Calculated properties

## V₃As₂O₉ in P4bm, tetragonal, T = 300 K
r2SCAN+U+rVV10 results
lattice thermal conductivity within one 100 nm grain (a): 5.0 W/(m K)
lattice thermal conductivity within one 100 nm grain (b): 5.0 W/(m K)
lattice thermal conductivity within one 100 nm grain (c): 2.8 W/(m K)

## C₃H₄LiN₇O in P1̄, triclinic, T = 300 K
r2SCAN+rVV10 results
lattice thermal conductivity within one 100 nm grain (b): 1.6 W/(m K)

## MnCrSb₂O₈ in Cmmm, orthorhombic, T = 600 K
r2SCAN+U results
lattice thermal conductivity within one 100 nm grain (a): 8.2 W/(m K)
lattice thermal conductivity within one 100 nm grain (b): 5.3 W/(m K)
lattice thermal conductivity within one 100 nm grain (c): 13 W/(m K)

## CeOs₄B₄ in P4₂/n, tetragonal, T = 300 K
DFT-r2SCAN results
lattice thermal conductivity within one 100 nm grain (a): 6.1 W/(m K)
lattice thermal conductivity within one 100 nm grain (b): 6.1 W/(m K)
lattice thermal conductivity within one 100 nm grain (c): 14 W/(m K)

## Ba₃Al₂S₆ in C2/c, monoclinic, T = 300 K
r2SCAN+rVV10 results
lattice thermal conductivity within one 100 nm grain (a): 1.0 W/(m K)
lattice thermal conductivity within one 100 nm grain (b): 0.61 W/(m K)
lattice thermal conductivity within one 100 nm grain (c): 0.85 W/(m K)

## Ca₂LuNbO₆ in P2₁/c, monoclinic, T = 300 K
DFT-r2SCAN results
lattice thermal conductivity within one 100 nm grain (a): 2.4 W/(m K)
lattice thermal conductivity within one 100 nm grain (b): 2.3 W/(m K)
lattice thermal conductivity within one 100 nm grain (c): 2.4 W/(m K)

## CdIn₂GeAs₄ in I4̄2m, tetragonal, T = 600 K
r2SCAN+rVV10 results
lattice thermal conductivity within one 100 nm grain (a): 2.2 W/(m K)
lattice thermal conductivity within one 100 nm grain (b): 2.2 W/(m K)
lattice thermal conductivity within one 100 nm grain (c): 2.0 W/(m K)

## Sr₃LaMnCrO₈ in Amm2, orthorhombic, T = 300 K
r2SCAN+U results
lattice thermal conductivity within one 100 nm grain (a): 4.2 W/(m K)
lattice thermal conductivity within one 100 nm grain (b): 4.2 W/(m K)
lattice thermal conductivity within one 100 nm grain (c): 3.2 W/(m K)

## NdTaO₄ (neodymium tantalate) in P2/c, monoclinic, T = 600 K
DFT-r2SCAN results
lattice thermal conductivity within one 100 nm grain (a): 3.1 W/(m K)
lattice thermal conductivity within one 100 nm grain (b): 2.4 W/(m K)
lattice thermal conductivity within one 100 nm grain (c): 3.2 W/(m K)

## TmCrO3 in Pnma, at 300 K
r2SCAN+U results
lattice thermal conductivity within one 100 nm grain (a): 5.0 W/(m K)
lattice thermal conductivity within one 100 nm grain (b): 4.6 W/(m K)
lattice thermal conductivity within one 100 nm grain (c): 4.7 W/(m K)

## CaMg₂Al₂N₄ in Cm, monoclinic, T = 600 K
DFT-r2SCAN results
lattice thermal conductivity within one 100 nm grain (a): 3.8 W/(m K)
lattice thermal conductivity within one 100 nm grain (b): 7.0 W/(m K)
lattice thermal conductivity within one 100 nm grain (c): 3.9 W/(m K)

## MgCdSi₂P₄ in I4̄, tetragonal, T = 300 K
DFT-r2SCAN results
lattice thermal conductivity within one 100 nm grain (a): 5.4 W/(m K)
lattice thermal conductivity within one 100 nm grain (b): 5.4 W/(m K)
lattice thermal conductivity within one 100 nm grain (c): 4.5 W/(m K)

## NbSb3O8 in Pc, at 600 K
DFT-r2SCAN results
lattice thermal conductivity within one 100 nm grain (a): 1.4 W/(m K)
lattice thermal conductivity within one 100 nm grain (b): 1.9 W/(m K)
lattice thermal conductivity within one 100 nm grain (c): 1.7 W/(m K)

## InGa₂CrS₆ in C2/c, monoclinic, T = 300 K
DFT-r2SCAN results
lattice thermal conductivity within one 100 nm grain (a): 1.1 W/(m K)
lattice thermal conductivity within one 100 nm grain (b): 1.1 W/(m K)
lattice thermal conductivity within one 100 nm grain (c): 1.5 W/(m K)

## SrB₂O₄ (strontium metaborate) in P2₁/c, monoclinic, T = 600 K
DFT-r2SCAN results
lattice thermal conductivity within one 100 nm grain (a): 2.5 W/(m K)
lattice thermal conductivity within one 100 nm grain (b): 4.2 W/(m K)
lattice thermal conductivity within one 100 nm grain (c): 4.9 W/(m K)

## Ba₂ZnSbN in P2₁/m, monoclinic, T = 600 K
r2SCAN+rVV10 results
lattice thermal conductivity within one 100 nm grain (a): 0.81 W/(m K)
lattice thermal conductivity within one 100 nm grain (b): 1.3 W/(m K)
lattice thermal conductivity within one 100 nm grain (c): 0.65 W/(m K)

## SrScO(BO₃) in Pnma, orthorhombic, T = 600 K
DFT-r2SCAN results
lattice thermal conductivity within one 100 nm grain (a): 1.9 W/(m K)
lattice thermal conductivity within one 100 nm grain (b): 3.5 W/(m K)
lattice thermal conductivity within one 100 nm grain (c): 1.9 W/(m K)

## AgAuAl₂O₄ in P6̄m2, hexagonal, T = 600 K
DFT-r2SCAN results
lattice thermal conductivity within one 100 nm grain (a): 16 W/(m K)
lattice thermal conductivity within one 100 nm grain (b): 16 W/(m K)
lattice thermal conductivity within one 100 nm grain (c): 6.2 W/(m K)

## SrMn₄O₈ in C2/m, monoclinic, T = 300 K
r2SCAN+U results
lattice thermal conductivity within one 100 nm grain (a): 6.6 W/(m K)
lattice thermal conductivity within one 100 nm grain (b): 15 W/(m K)
lattice thermal conductivity within one 100 nm grain (c): 4.4 W/(m K)

## AgCuF6 in R-3, at 600 K
DFT-r2SCAN results
lattice thermal conductivity within one 100 nm grain (a): 3.2 W/(m K)
lattice thermal conductivity within one 100 nm grain (b): 3.2 W/(m K)
lattice thermal conductivity within one 100 nm grain (c): 4.6 W/(m K)

## Hf₃SnO₈ in P2, monoclinic, T = 300 K
DFT-r2SCAN results
lattice thermal conductivity within one 100 nm grain (a): 7.3 W/(m K)
lattice thermal conductivity within one 100 nm grain (b): 5.2 W/(m K)
lattice thermal conductivity within one 100 nm grain (c): 7.9 W/(m K)

## Rb₄ThO₄ in C2/m, monoclinic, T = 300 K
DFT-r2SCAN results
lattice thermal conductivity within one 100 nm grain (a): 1.1 W/(m K)
lattice thermal conductivity within one 100 nm grain (b): 3.4 W/(m K)
lattice thermal conductivity within one 100 nm grain (c): 1.1 W/(m K)

## Zn3As2O6 in P21/c, at 600 K
DFT-r2SCAN results
lattice thermal conductivity within one 100 nm grain (a): 0.80 W/(m K)
lattice thermal conductivity within one 100 nm grain (b): 1.2 W/(m K)
lattice thermal conductivity within one 100 nm grain (c): 0.80 W/(m K)

## ZnCoSi₂O₆ in C2/c, monoclinic, T = 300 K
r2SCAN+U results
lattice thermal conductivity within one 100 nm grain (a): 3.1 W/(m K)
lattice thermal conductivity within one 100 nm grain (b): 2.7 W/(m K)
lattice thermal conductivity within one 100 nm grain (c): 6.2 W/(m K)

## CaP2N4 in Cc, at 600 K
DFT-r2SCAN results
lattice thermal conductivity within one 100 nm grain (a): 3.0 W/(m K)
lattice thermal conductivity within one 100 nm grain (b): 2.8 W/(m K)
lattice thermal conductivity within one 100 nm grain (c): 3.9 W/(m K)

## CdSe (cadmium selenide) in R3m, rhombohedral, T = 300 K
r2SCAN+rVV10 results
lattice thermal conductivity within one 100 nm grain (a): 2.9 W/(m K)
lattice thermal conductivity within one 100 nm grain (b): 2.9 W/(m K)
lattice thermal conductivity within one 100 nm grain (c): 2.7 W/(m K)

## Ba₅P₂O₂ in Ima2, orthorhombic, T = 300 K
r2SCAN+rVV10 results
lattice thermal conductivity within one 100 nm grain (a): 0.48 W/(m K)
lattice thermal conductivity within one 100 nm grain (b): 0.81 W/(m K)
lattice thermal conductivity within one 100 nm grain (c): 0.78 W/(m K)

## Nd2O2Se in P-3m1, at 600 K
DFT-r2SCAN results
lattice thermal conductivity within one 100 nm grain (a): 5.2 W/(m K)
lattice thermal conductivity within one 100 nm grain (b): 5.2 W/(m K)
lattice thermal conductivity within one 100 nm grain (c): 3.4 W/(m K)

## InP₄N₇ in Pmn2₁, orthorhombic, T = 600 K
DFT-r2SCAN results
lattice thermal conductivity within one 100 nm grain (a): 2.6 W/(m K)
lattice thermal conductivity within one 100 nm grain (b): 4.1 W/(m K)
lattice thermal conductivity within one 100 nm grain (c): 3.6 W/(m K)

## Zn₃Al₂SeS₅ in R3, rhombohedral, T = 300 K
DFT-r2SCAN results
lattice thermal conductivity within one 100 nm grain (a): 3.9 W/(m K)
lattice thermal conductivity within one 100 nm grain (b): 3.9 W/(m K)
lattice thermal conductivity within one 100 nm grain (c): 3.3 W/(m K)

## BaAsF in Cmcm, orthorhombic, T = 300 K
r2SCAN+rVV10 results
remark: metallic, and in good metals electrons carry most of the heat; the lattice part leaves out scattering by electrons, so may be too high
lattice thermal conductivity within one 100 nm grain (a): 2.8 W/(m K)
lattice thermal conductivity within one 100 nm grain (b): 1.8 W/(m K)
lattice thermal conductivity within one 100 nm grain (c): 3.4 W/(m K)

## SrAl₂Si₂O₈ (strontium aluminosilicate) in P3̄c1, trigonal, T = 300 K
DFT-r2SCAN results
lattice thermal conductivity within one 100 nm grain (a): 6.0 W/(m K)
lattice thermal conductivity within one 100 nm grain (b): 6.0 W/(m K)
lattice thermal conductivity within one 100 nm grain (c): 3.0 W/(m K)